Within HSE06 + spin-orbit coupling, electrons in Ba$_2$ZrGeO$_6$ (Fm$\bar{3}$m) is found to have a thermopower S with 1e+18 carriers/cm³ at 900 K of -742 uV/K, a thermopower S with 1e+19 carriers/cm³ at 900 K of -544 uV/K, a thermopower S with 1e+20 carriers/cm³ at 900 K of -349 uV/K and a thermopower S with 1e+21 carriers/cm³ at 900 K of -174 uV/K.

Within r2SCAN with HSE06 band edges, a titanium-on-aluminum substitution in CaAlSiO$_4$F (C2/c) (growth conditions giving the lowest defect formation energy) is found to have a ΔE$_f$(q = +1) with the Fermi energy at the VBM of -2.91 eV, a ΔE$_f$(q = -1) with the Fermi energy at the VBM of 6.79 eV, a ΔE$_f$(q = -2) with the Fermi energy at the VBM of 13.88 eV and a ΔE$_f$(q = -3) with the Fermi energy at the VBM of 21.07 eV.

Within r2SCAN+U, CoFe5(PO4)6 (R3) is found to have a C$_{11}$ of 258 GPa, a C$_{12}$ of 137 GPa, a C$_{13}$ of 102 GPa, a C$_{33}$ of 215 GPa, a C$_{44}$ of 43.4 GPa and a C$_{14}$ of 0.8 GPa.

Within HISS, the (001) surface plane of Cu$_2$ZrS$_3$ (C2/m) (t$_{film}$ = 12.8 Å) is found to have a calculated min. direct gap of 1.816 eV.

Electrons in La$_2$ScSbO$_7$ (Imma) was studied in HSE06 + spin-orbit coupling, where its peak τ-scaled power factor σS²/τ at 300 K equals 3.0 ×10¹⁰ W/(m K² s), its peak τ-scaled power factor σS²/τ at 600 K equals 8.0 ×10¹⁰ W/(m K² s) and its peak τ-scaled power factor σS²/τ at 900 K equals 14 ×10¹⁰ W/(m K² s).

The (001) surface plane of Nb$_7$B$_4$C$_4$ (Immm) (NbC termination above NbC and Nb) was studied in r2SCAN, where its γ$_{surf}$ equals 1.54 J/m2.

TlNpH2Cl8 (P-1) was studied in r2SCAN+rVV10, where its magnetic moment equals 0.00 Bohr magnetons per atom.

Ge6SSeTe4 (P3m1) (-3% biaxial strain in the (0001) plane) was studied in rVV10, where its atomic volume equals 26.7 Å3/atom.

Sc$_5$SiSe$_4$ (I4/m) was studied in r2SCAN, where its a-axis plasma energy equals 3.7 eV and its c-axis plasma frequency equals 4.8 eV.

CaAg$_2$SnSe$_4$ (I$\bar{4}$) was studied in r2SCAN, where its enthalpy of formation equals -0.72 eV per atom.

A hydrogen interstitial defect in Ba$_3$Sn$_2$P$_4$ (P2$_1$/c) was studied in r2SCAN+rVV10 with HSE06 band edges, where its (-1/+1) charge transition level above the VBM equals 1.10 eV and its (-1/+1) charge transition level below the CBM equals 0.24 eV.

Within r2SCAN, VWRu (P4/nmm) is found to have an EFG tensor eigenvalue V$_{zz}$ for Ru of -1.11 ×10²¹ V/m², a Ru quadrupolar asymmetry parameter η$_Q$ of 0.00, a modulus of the ruthenium nuclear quadrupole coupling e²Qq/h of 12.4 MHz and a highest pure quadrupole resonance frequency of ruthenium of 3.72 MHz.